The (111) surface of Sc3SnB (Pm-3m) (ending in half a plane of B over Sc3Sn) was studied in r2SCAN meta-GGA, where its surface energy equals 1.92 J m⁻².

Within r2SCAN meta-GGA, the (100) surface plane of Ba3Au4Ga4 (Immm) (top layer Ba3Au4Ga4, then Ba3Au4Ga4) is found to have a surface energy of 0.73 J m⁻².

Within LAK, the (10-10) surface of KRhSe2 (P-3m1) (16.5 Å film) (remark: doubtful: it includes the strain energy of another functional's geometry) is found to have a surface energy of 0.45 J m⁻².

Within r2SCAN meta-GGA, the (110) surface plane of LuRu (Pm-3m) is found to have a surface energy of 1.88 J m⁻².

The (210) surface plane of NdNiSb (F-43m) (non-spin-polarized) was studied in r2SCAN meta-GGA, where its surface energy equals 1.24 J m⁻².

The (10-1) surface of Ag2I3Br (P-1) was studied in r2SCAN+rVV10, where its surface energy equals 0.24 J m⁻².

Within r2SCAN meta-GGA, the (11-2) surface plane of KLa2NbO6 (P21/c) is found to have a surface energy of 0.78 J m⁻².

Within r2SCAN meta-GGA, the (120) surface of Ag2MnSiSe4 (Pmn21) is found to have a surface energy of 0.22 J m⁻².

Within r2SCAN+rVV10, the (01-12) surface of Sr2MgCdAs2Te (R3m) is found to have a surface energy of 0.77 J m⁻².

Within GGA-PBEsol, the (10-10) surface plane of RhCu5 (R32) (t_film = 7.6 Å) is found to have a surface energy of 2.05 J m⁻².

Within r2SCAN meta-GGA, the (103) surface plane of Na4Li3Se (P4/nmm) (remark: perhaps lowered by a distortion) is found to have a surface energy of 0.26 J m⁻².

Within r2SCAN meta-GGA, the (10-11) surface of CdZrN2 (P3m1) (remark: may be polar) is found to have a surface energy of 1.35 J m⁻².

The (10-10) surface plane of Cs2PbCl6 (P-3m1) (t_film = 12.6 Å) was studied in HSE06 hybrid DFT, where its surface energy equals 0.09 J m⁻².

Within r2SCAN meta-GGA, the (001) surface plane of Pd2IrTe3 (Pnma) (remark: perhaps lowered by a distortion) is found to have a surface energy of 0.51 J m⁻².

Within HSE06 hybrid DFT, the (010) surface plane of BaLa5Sb6 (C2/m) (t_film = 13.9 Å) (remark: doubtful: it includes the strain energy of another functional's geometry) is found to have a surface energy of 0.92 J m⁻².

Within r2SCAN meta-GGA, the (10-10) surface plane of SrGa2 (P6/mmm) (top layer half a plane of Sr, then Ga) is found to have a surface energy of 1.13 J m⁻².

Within r2SCAN meta-GGA, the (10-10) surface plane of Mg8ZnN6 (P63/mcm) (top layer Mg3N2, then Mg2ZnN2) is found to have a surface energy of 1.53 J m⁻².

The (10-10) surface plane of LaInTeO6 (P-31c) (top layer In (out of InTeO2), then 2 O, TeO2 (out of InTeO2) and 2 O) was studied in r2SCAN meta-GGA, where its surface energy equals 1.18 J m⁻².

Within r2SCAN meta-GGA, the (012) surface plane of charge-ordered BaYCo2O5 (top layer half a plane of O, then 2 O, 2 O, Co, Ba2Y2Co2, Co, 2 O, 2 O, 2 O and 2 O) is found to have a surface energy of 0.90 J m⁻².

Within r2SCAN meta-GGA, the (112) surface plane of ThOs2SiC (Cmcm) is found to have a surface energy of 1.76 J m⁻².

The (001) surface plane of InTe5 (Cm) was studied in r2SCAN+rVV10, where its surface energy equals 0.33 J m⁻².

Within r2SCAN meta-GGA, the (010) surface plane of Tb2Fe17C (C2/m) is found to have a surface energy of 2.12 J m⁻².

Within r2SCAN+rVV10, the (100) surface plane of ZrSn2Se4 (C2/m) is found to have a surface energy of 0.22 J m⁻².

The (001) surface plane of SrNb2O4 (Pbcm) was studied in r2SCAN meta-GGA, where its surface energy equals 0.98 J m⁻².